[fully quasi-harmonic phonons in HSE06 (with r2SCAN's k-mesh correction)] chalcopyrite As₂GeZn: mean linear thermal expansion at 300 K in the full quasi-harmonic approximation by HSE06 = 7.1 10⁻⁶/K